At the r²SCAN+rVV10 level, BaEuAg2As2 (P-3m1) shows a closest Ag–As contact distance of 2.63 angstrom, a closest Eu–Ag contact distance of 3.24 angstrom and a closest Ba–As contact distance of 3.46 angstrom.
According to r²SCAN+U+rVV10, trigonal cesium thallium nickel bromide (CsTlNiBr$_6$) (P312, trigonal) has a closest Ni–Br contact distance of 2.57 angstrom, a closest Tl–Br contact distance of 2.76 angstrom and a closest Cs–Br contact distance of 3.56 angstrom.